DFT results

Compound; Symmetry; System; Functional; Remark; Result
amorphous Ge33.33O66.67; -; Zn_Ge, site average; r²SCAN; "the same calculation in HSE06 failed its lab check; a learned potential made the glass"; "acceptor ionization energy (0/-1) 1.94 eV; (-1/-2) defect level above the top of the valence band 2.07 eV; (0/-2) defect level above the top of the valence band 2.00 eV"
aluminum orthotantalate; Pbcn; at a temperature of 600 K; r²SCAN; -; "lattice thermal conductivity κL 5.4 W/m·K; phonon thermal conductivity of the isotopically pure crystal 5.4 W/m·K; lattice thermal conductivity including grain-boundary scattering (100 nm grains) 4.3 W/m·K; lattice thermal diffusivity (D_lat) 1.4 mm²/s; CV per unit volume 3.73 MJ/(m³ K); heat-capacity-weighted anharmonic phonon linewidth as a percentage of frequency 3.0"
Zn2SiTe4; I-42m; at a temperature of 600 K; r2SCAN+rVV10; -; "κ_lat (a axis) 2.2 W/m·K; κL along b 2.2 W/m·K; κ_lat (c axis) 3.2 W/m·K"
FePd2Ni5; I4/mmm; (100) slab, slab thickness = 3.6 Å; r²SCAN; -; magnetic moment per atom 0.99 μB per atom
brannerite-type MgV2O6; C2/m; Cr on Mg's site; HSE; further charges may be stable; "(+4/+1) defect level above the top of the valence band 0.75 eV; (+4/+1) defect level below the bottom of the conduction band 3.41 eV; (+1/0) defect level above the top of the valence band 3.22 eV; donor ionization energy (+1/0) 0.94 eV; acceptor ionization energy (0/-1) 3.61 eV; (0/-1) defect level below the bottom of the conduction band 0.54 eV"
Cs2LiNpCl6; Fm-3m; -; r2SCAN+U; -; "Np spin moment magnitude (with SOC) 3.56 μ_B; total spin moment M_spin with spin–orbit coupling (SOC) 3.88 μB per formula unit"
Cd2PaVO6; R3; -; r²SCAN; -; volume per atom 13.0 Å^3/atom
beta-Rb2CO3; Pnma; -; r²SCAN; -; "electron Fröhlich coupling constant 4.78; polaron binding energy for electrons 160 meV; conduction-band polaron mass 2.1 m_e; average LO phonon energy 31 meV"